At the r²SCAN level, MgP$_3$O$_9$ (Cc, #9) shows a mean net atomic charge of Mg from Bader analysis of 1.80 e, a mean net atomic charge of P from Bader analysis of 3.89 e and a mean net atomic charge of O from Bader analysis of -1.50 e.
According to r²SCAN, alumina (Pbcn, #60) (at 600 kelvin) has a frequency at 50% cumulative lattice thermal conductivity of 170 cm⁻¹ and a frequency at 90% cumulative lattice thermal conductivity of 455 cm⁻¹.
At the PBEsol, at the ground state's structure level, CaZn(CO$_3$)$_2$ (P$\bar{4}$2$_1$m, #113) shows an estimated energy separation from the Ce³⁺ 5d state to the conduction band minimum of 0.77 eV.
At the HSE06 level, Al on Si's site in AgGaSiS4 (I-4) (remark: further charges may be stable) shows a (+1/0) CTL above the VBM of 0.00 eV, a (+1/0) CTL below the CBM of 3.56 eV, a (0/-1) CTL above the VBM of 0.40 eV and a (0/-1) CTL below the CBM of 3.16 eV.
At the r²SCAN level, RbBa2Ta3O10 (P4/mmm) shows a B$_0$ of 101 GPa.
According to r²SCAN, Y2CuAu4Ga3 (P-4m2) has a mean net atomic charge of Y from Bader analysis of 1.83 e, a mean net atomic charge of Cu from Bader analysis of 0.02 e, a mean net atomic charge of Au from Bader analysis of -1.16 e and a mean net atomic charge of Ga from Bader analysis of 0.32 e.
According to r²SCAN, Ti4ZnSbN2 (P-6m2) has a closest Ti–N contact distance of 2.09 Å, a closest Ti–Zn contact distance of 2.83 Å and a closest Ti–Sb contact distance of 2.84 Å.
At the r²SCAN level, sodium lead ruthenium oxide (Na$_2$PbRu$_3$O$_8$) (R3m, #160) shows an energy above the ground-state hull of 57 meV per atom, an E$_{coh}$ of 4.62 eV/atom, a density ρ of 6.23 g/cc and a formation energy with SOC of -1.280 eV/atom.
At the r²SCAN level, yttrium platinum phosphide (Y$_2$Pt$_8$P) (Amm2, #38) shows a B$_0$ of 178 GPa.
According to r²SCAN, Ba$_{12}$Cl$_5$F$_{19}$(10$\bar{1}$0) surface (P$\bar{6}$2m, #189) (outermost layer Cl, subsurface Ba, from the bulk band edges) has a surface ionization potential of 6.94 eV.
According to r²SCAN, UMo2O8 (Pban) has a B$_0$ of 142 GPa.
At the r²SCAN level, Ca2ZnCrN4 (Pmn21) shows an electron effective mass along [100] of 0.74 m₀, an electron effective mass along the c axis of 1.0 m₀ and an electron effective mass along b of 6.2 m₀.
According to r²SCAN, CaGeSeO6 (P312) (remark: signs depend on the cell's orientation) has an electronic contribution to the Pockels coefficient r$_{22}$ of 0.39 pm/V and an electronic contribution to the Pockels coefficient r$_{41}$ of 0.00 pm/V.
According to r²SCAN, the (110) surface plane of Zr-Re-In compound Zr$_2$ReIn (Fm$\bar{3}$m, #225) has a γ$_{surf}$ of 1.53 J m⁻².
According to r2SCAN+rVV10, gallium titanium sulfide (Ga$_2$TiS$_5$) (Pm, #6) has a net magnetic moment μ of 0.00 μB per atom.
At the r²SCAN level, yttrium ruthenium germanide (YRuGe) (Pnma, #62) shows an electric field gradient (EFG) V$_{zz}$ at germanium nuclei of 5.64 ×10²¹ V/m², a η of the EFG at Ge of 0.13, an absolute value of the nuclear quadrupole coupling constant of germanium of 26.7 MHz and a highest pure quadrupole resonance frequency of germanium of 4.45 MHz.